Calculated properties

We ran PET-OMAD-S (machine-learned potential) on InGaAl2N4 (space group Amm2, #38) and found that its min. optical phonon freq. at Γ (imag. as negative) is 107.3 cm-1, its αV/3 (300 K) is 3.579 ×10⁻⁶ K⁻¹, its thermodynamic Grüneisen parameter γth at 300 K is 0.768, its Cp (300 K) is 138.40 J/(mol K) and its S_298.15 is 121.76 J/(mol K).
When Mg3Sc4Ru (space group P4/mmm, #123) is calculated with PBEsol+DMFT, the electronic heat capacity coefficient is 13.928 mJ/(mol K²).
We ran DFT-r2SCAN on WRu3 (space group Pm-3m, #221) and found that its energy above hull (E_hull) is 38 meV/atom, its E_coh per atom is 6.73 eV per atom, its density of states at the Fermi level is 0.86 per eV per atom, its unrenormalized Sommerfeld coefficient γ0 is 8.08 mJ/(mol K²), its crystal density is 14.36 g cm⁻³ and its ΔEf with SOC is -0.008 eV per atom.
We ran DFT-r2SCAN on RhSn4 (space group Ccce, #68) and found that its energy above hull (E_hull) is 41 meV/atom, its E_coh per atom is 3.90 eV per atom, its density of states at the Fermi level is 0.40 per eV per atom, its unrenormalized Sommerfeld coefficient γ0 is 4.65 mJ/(mol K²), its crystal density is 8.26 g cm⁻³ and its ΔEf with SOC is -0.199 eV per atom.
We ran DFT-r2SCAN on La2ScAlO (space group P4/mmm, #123) and found that its energy above hull (E_hull) is 58 meV/atom, its E_coh per atom is 5.11 eV per atom, its density of states at the Fermi level is 1.05 per eV per atom, its unrenormalized Sommerfeld coefficient γ0 is 12.30 mJ/(mol K²) and its crystal density is 5.29 g cm⁻³.
We ran DFT-r2SCAN on ScNb2Al (space group P4/mmm, #123) and found that its energy above hull (E_hull) is 112 meV/atom, its E_coh per atom is 5.28 eV per atom, its density of states at the Fermi level is 0.60 per eV per atom, its unrenormalized Sommerfeld coefficient γ0 is 5.60 mJ/(mol K²) and its crystal density is 5.81 g cm⁻³.
When MgVO3 (space group Cmcm) is calculated with a learned potential, harmonic, on a structure that the potential relaxed and DFT didn't, the MLIP ratio of the top to the bottom of the first phonon gap (1 if gapless) is 1.31, the MLIP zero-point energy E_ZPE is 77.8 meV/atom and the vibrational contribution to the entropy at T = 298 K (ML potential) is 82.5 J/(mol K).
When (C8H14N2)Br2 (space group P-1, #2) is calculated with r2SCAN+rVV10, the phonon contribution to the entropy (T = 50 K) is 44 J/(mol K), the phonon contribution to the entropy (T = 100 K) is 107 J/(mol K), the phonon contribution to the entropy (T = 200 K) is 205 J/(mol K), the phonon contribution to the entropy (T = 298 K) is 283 J/(mol K), the phonon contribution to the entropy (T = 600 K) is 489 J/(mol K) and the phonon contribution to the entropy (T = 1000 K) is 710 J/(mol K).
When Cs3NaSc2Cl9 (space group P-3m1, #164) is calculated with r2SCAN+rVV10, the energy above hull (E_hull) is 17 meV/atom, the E_coh per atom is 4.01 eV per atom, the density of states at the Fermi level is 0.24 per eV per atom, the unrenormalized Sommerfeld coefficient γ0 is 8.4 mJ/(mol K²) and the crystal density is 3.30 g cm⁻³.
We ran r2SCAN+rVV10 on Tl5I5Cl (space group C2/m, #12) and found that its energy above hull (E_hull) is 73 meV/atom, its E_coh per atom is 2.53 eV per atom, its density of states at the Fermi level is 0.34 per eV per atom, its unrenormalized Sommerfeld coefficient γ0 is 8.9 mJ/(mol K²), its crystal density is 6.34 g cm⁻³ and its ΔEf with SOC is -0.612 eV per atom.
We ran DFT-r2SCAN on K3GeO3(NH2) (space group P-1, #2) and found that its heat capacity Cv at 50 K is 47 J/(mol K), its heat capacity Cv at 100 K is 101 J/(mol K), its heat capacity Cv at 200 K is 150 J/(mol K), its heat capacity Cv at 298 K is 176 J/(mol K), its heat capacity Cv at 600 K is 211 J/(mol K) and its heat capacity Cv at 1000 K is 226 J/(mol K).
We ran PBEsol+DMFT on RhCo3 (space group P63/mmc, #194) and found that its electronic heat capacity coefficient is 46.48 mJ/(mol K²).
We ran r2SCAN+rVV10 on HAsTeO5 (space group P21/c, #14) and found that its phonon contribution to the entropy (T = 50 K) is 15.2 J/(mol K), its phonon contribution to the entropy (T = 100 K) is 44.8 J/(mol K), its phonon contribution to the entropy (T = 200 K) is 101.6 J/(mol K), its phonon contribution to the entropy (T = 298 K) is 148.8 J/(mol K), its phonon contribution to the entropy (T = 600 K) is 256.0 J/(mol K) and its phonon contribution to the entropy (T = 1000 K) is 347.2 J/(mol K).
We ran r2SCAN+rVV10 on CsRb2ThI8 (space group P2/m) and found that its energy above hull (E_hull) is 23 meV/atom, its E_coh per atom is 3.18 eV per atom, its density of states at the Fermi level is 0.04 per eV per atom, its unrenormalized Sommerfeld coefficient γ0 is 1.2 mJ/(mol K²), its crystal density is 4.78 g cm⁻³ and its ΔEf with SOC is -1.468 eV per atom.
When La2MgZn4Al3 (space group P-4m2, #115) is calculated with DFT-r2SCAN, the energy above hull (E_hull) is 18 meV/atom, the E_coh per atom is 3.05 eV per atom, the density of states at the Fermi level is 0.36 per eV per atom, the unrenormalized Sommerfeld coefficient γ0 is 8.4 mJ/(mol K²) and the crystal density is 5.19 g cm⁻³.
When RhIn2 (space group Fm-3m) is calculated with PBEsol+DMFT, the electronic heat capacity coefficient is 3.771 mJ/(mol K²).
We ran DFT-r2SCAN on SrSn4 (space group Cmcm) and found that its phonon contribution to the entropy (T = 50 K) is 55.0 J/(mol K), its phonon contribution to the entropy (T = 100 K) is 121.5 J/(mol K), its phonon contribution to the entropy (T = 200 K) is 202.0 J/(mol K), its phonon contribution to the entropy (T = 298 K) is 251.0 J/(mol K), its phonon contribution to the entropy (T = 600 K) is 337.5 J/(mol K) and its phonon contribution to the entropy (T = 1000 K) is 401.0 J/(mol K).
When RbLu(SO4)2 (space group P2/c, #13) is calculated with DFT-r2SCAN, the heat capacity Cv at 50 K is 52 J/(mol K), the heat capacity Cv at 100 K is 106 J/(mol K), the heat capacity Cv at 200 K is 163 J/(mol K), the heat capacity Cv at 298 K is 199 J/(mol K), the heat capacity Cv at 600 K is 258 J/(mol K) and the heat capacity Cv at 1000 K is 282 J/(mol K).
When Ca2Pt3CuGe4 (space group P-4m2, #115) is calculated with DFT-r2SCAN, the energy above hull (E_hull) is 12 meV/atom, the E_coh per atom is 4.79 eV per atom, the density of states at the Fermi level is 0.40 per eV per atom, the unrenormalized Sommerfeld coefficient γ0 is 9.3 mJ/(mol K²), the crystal density is 9.15 g cm⁻³ and the ΔEf with SOC is -0.716 eV per atom.
We ran DFT-r2SCAN on Sr3Ni3Zn (space group Cmcm, #63) and found that its energy above hull (E_hull) is 76 meV/atom, its E_coh per atom is 3.01 eV per atom, its density of states at the Fermi level is 0.59 per eV per atom, its unrenormalized Sommerfeld coefficient γ0 is 9.73 mJ/(mol K²) and its crystal density is 5.28 g cm⁻³.
We ran r2SCAN+rVV10 on AgAlGeSe4 (space group I-4) and found that its heat capacity Cv at 50 K is 63.7 J/(mol K), its heat capacity Cv at 100 K is 111.3 J/(mol K), its heat capacity Cv at 200 K is 149.8 J/(mol K), its heat capacity Cv at 298 K is 162.4 J/(mol K), its heat capacity Cv at 600 K is 171.5 J/(mol K) and its heat capacity Cv at 1000 K is 173.6 J/(mol K).
We ran PBEsol+DMFT on NbSiAs (space group P4/nmm, #129) (-2% biaxial strain in the (110) plane) and found that its electronic heat capacity coefficient is 1.317 mJ/(mol K²).
We ran PBEsol+DMFT on RuSb(010) surface (space group Pnma, #62) (3.8 Å film) and found that its electronic heat capacity coefficient is 8.274 mJ/(mol K²).
We ran DFT-r2SCAN on Zr9Ni2P4 (space group P4/mbm, #127) and found that its heat capacity Cv at 50 K is 74 J/(mol K), its heat capacity Cv at 100 K is 207 J/(mol K), its heat capacity Cv at 200 K is 314 J/(mol K), its heat capacity Cv at 298 K is 344 J/(mol K), its heat capacity Cv at 600 K is 366 J/(mol K) and its heat capacity Cv at 1000 K is 372 J/(mol K).
We ran DFT-r2SCAN on Sr2Rh4AuSn3 (space group P-4m2, #115) and found that its energy above hull (E_hull) is 59 meV/atom, its E_coh per atom is 4.45 eV per atom, its density of states at the Fermi level is 0.41 per eV per atom, its unrenormalized Sommerfeld coefficient γ0 is 9.8 mJ/(mol K²), its crystal density is 8.69 g cm⁻³ and its ΔEf with SOC is -0.590 eV per atom.
When V3FeIr6 (space group P21/m) is calculated with DFT-r2SCAN, the energy above hull (E_hull) is 51 meV/atom, the E_coh per atom is 6.61 eV per atom, the density of states at the Fermi level is 0.56 per eV per atom, the unrenormalized Sommerfeld coefficient γ0 is 13.2 mJ/(mol K²), the crystal density is 16.56 g cm⁻³ and the ΔEf with SOC is -0.468 eV per atom.
When Fe9Al2Si (space group P-3m1, #164) is calculated with PBEsol+DMFT, the electronic heat capacity coefficient is 340.1 mJ/(mol K²).
We ran DFT-r2SCAN on Hf3MnIr2 (space group Cmmm) and found that its E_coh per atom is 6.83 eV per atom, its density of states at the Fermi level is 0.28 per eV per atom, its unrenormalized Sommerfeld coefficient γ0 is 4.02 mJ/(mol K²), its crystal density is 16.09 g cm⁻³ and its ΔEf with SOC is -0.741 eV per atom.
When AmPd2 (space group Fd-3m, #227) is calculated with DFT-r2SCAN, the E_coh per atom is 4.21 eV per atom, the density of states at the Fermi level is 0.72 per eV per atom, the unrenormalized Sommerfeld coefficient γ0 is 5.10 mJ/(mol K²), the crystal density is 13.09 g cm⁻³ and the ΔEf with SOC is -0.723 eV per atom.
We ran DFT-r2SCAN on Cu2IrO6 (space group Pnnm, #58) and found that its energy above hull (E_hull) is 118 meV/atom, its E_coh per atom is 4.12 eV per atom, its density of states at the Fermi level is 0.51 per eV per atom, its unrenormalized Sommerfeld coefficient γ0 is 10.89 mJ/(mol K²), its crystal density is 7.35 g cm⁻³ and its ΔEf with SOC is -0.575 eV per atom.
When CoAu2CuBi2 (space group C2/m, #12) is calculated with PBEsol+DMFT, the electronic heat capacity coefficient is 17.580 mJ/(mol K²).
When SrPdAuZn (space group R3m) is calculated with DFT-r2SCAN, the energy above hull (E_hull) is 83 meV/atom, the E_coh per atom is 3.32 eV per atom, the density of states at the Fermi level is 0.32 per eV per atom, the unrenormalized Sommerfeld coefficient γ0 is 3.00 mJ/(mol K²), the crystal density is 8.38 g cm⁻³ and the ΔEf with SOC is -0.628 eV per atom.